Compound	Symmetry	Functional	Result
CsMo2O2(PO4)(P2O7)	No. 13	r2SCAN+U	hole effective mass along the c axis 11 m_0; hole effective mass along the b axis 19 m_0
Nb2RuPdSn2	No. 122	DFT-r2SCAN	hole effective mass mh* in the (001) plane 1.1 m_0; hole effective mass along the c axis 4.6 m_0
C11H7Br2N5O6	No. 2	r2SCAN+rVV10	valence-band hole effective mass at an angle of 2° to a 1.7 m_0; hole effective mass at 6 degrees from the direction perpendicular to the ab plane 22 m_0
KCoUSe3	No. 63	r2SCAN+rVV10	hole effective mass along the c axis 2.7 m_0; effective mass of holes in the a direction 49 m_0
LaInSe2	No. 166	r2SCAN+rVV10	hole effective mass mh* in the (001) plane 0.42 m_0; hole effective mass along the c axis 0.21 m_0
CsMg4SbP2	No. 123	r2SCAN+rVV10	hole effective mass mh* in the (001) plane 1.8 m_0; hole effective mass along the c axis 3.2 m_0
TlIBr2	No. 166	r2SCAN+rVV10	hole effective mass mh* in the (001) plane 4.0 m_0; hole effective mass along the c axis 1.5 m_0
Y4Ti3SnO14	No. 166	DFT-r2SCAN	hole effective mass mh* in the (001) plane 1.5 m_0; hole effective mass along the c axis 3.7 m_0
distrontium cuprate	No. 71	DFT-r2SCAN	hole effective mass along the b axis 0.27 m_0; hole effective mass along the c axis 9.9 m_0
BaMgCdCl6	P-31c	r2SCAN+rVV10	hole effective mass mh* in the (001) plane 7.2 m_0; hole effective mass along the c axis 17 m_0
PbCeAg2Br8	No. 2	r2SCAN+rVV10	hole mass mh at 13 degrees from [11−1] 1.1 m_0; hole mass mh at 12 degrees from [111] 2.8 m_0; hole mass mh at 14 degrees from [1−10] 33 m_0
C8H10Cu2I3NO2	No. 2	r2SCAN+rVV10	effective mass of holes in the a direction 1.2 m_0; hole effective mass at 2 degrees from the direction perpendicular to the ab plane 46 m_0